First-principles data

Crystal  Symmetry  Method  Remark  Result
Al5GaPAs2Sb3  Pm  PBE  -  volume of the conventional unit cell 314.8 Å³; number of formula units Z 1; volume per atom 26.23 Å³
Y3BiTe2  C2/m, No. 12  PBEsol  doubtful: it relaxed to a cell whose proportions differ from the given one's by over 8%  volume of the conventional unit cell 346.2 Å³; number of atoms in the cell 12